Computed values

Calculations on C7H5N [Pc, no. 7] with r²SCAN+rVV10 yield a mean Bader charge (C) of 0.10 e and a mean Bader charge (N) of -1.31 e.

With HSE06 hybrid DFT, we obtain for InMg2AgTe4 [I-42m, no. 121] a calculated band gap of 2.06 eV.